With PBEsol, we obtain for tetragonal CsKS (P4/nmm) a zero-frequency electronic refractive index (directional average) of 1.937 and an optical birefringence (extraordinary minus ordinary) of 0.064.